monoclinic Cl₈Mn₂Na₃ (space group C2/m, no. 12) / hybrid DFT (HSE06) / calculated bandgap energy 0.00 eV
tetragonal Nb₂NiPd (space group P4/mmm, no. 123) / DFT (r2SCAN) / electronic density of states at the Fermi level N(EF) 0.81 per eV per atom
monoclinic AlGaIn₂Te₄ (space group C2, no. 5) / r²SCAN+rVV10 / magnitude of the Al quadrupole coupling constant 2.87 MHz / highest ν_NQR(Al) 0.803 MHz
tetragonal CaSbY (space group P4/nmm, no. 129), at the lattice parameters of CaScSb / LAK / density of states N(E) averaged over approximately EF ± 0.2 eV 0.477 states/eV per atom
tetragonal O₄RhZn₂ (space group P4₁22, no. 91) / DFT (r2SCAN) / compression modulus 177 GPa
SrMg2H6 (space group P-31m), -2.25% biaxial strain in the (11-20) plane / DFT-LDA / strain energy 2.565 meV per atom / ⟨σ∥⟩ (tension positive) -1.519 GPa
orthorhombic SSc₂Se₂ (space group Immm, no. 71), (001) in-plane biaxial strain of -1.5% / r²SCAN0 / calculated minimum direct energy gap 2.694 eV
monoclinic Ag₅SbSe₄ (space group C2/m, no. 12) / SOGGA / mean atomic volume 20.9 Å3/atom